Computed values

Formula, Symmetry, System, Theory, Remark, Result
rhombohedral GaIn3Se3S, "R3m, rhombohedral", -, r2SCAN+D3(BJ), without LO-TO splitting, highest-frequency Γ mode without LO–TO splitting 278 cm^-1
cubic zinc telluride (ZnTe), "F-43m, cubic", antisite tellurium on the zinc sublattice, r2SCAN+rVV10 with HSE06 band edges, -, (-1/-2) defect level above the top of the valence band 1.50 eV; (-1/-2) defect level below the bottom of the conduction band 0.82 eV
rhombohedral BiGdO3, "R-3, rhombohedral", -, r2SCAN, -, Gd-projected spin moment magnitude from a calculation with spin-orbit coupling 6.82 Bohr magnetons
orthorhombic CdPrCsTe3, "Cmcm, orthorhombic", -, r2SCAN and r2SCAN+rVV10, -, electronic dielectric constant 6.14; ionic permittivity 5.91; RI 2.48; birefringence δ 0.404; reflectance R (hν < Eg) 0.181; αe 35.0 Å³ per formula unit